* CrFeNi2 in I-4m2: DFT (r2SCAN) L* 84, a* (CIELAB colour) -1, yellowness (b*) 1, CIELAB chroma C* 1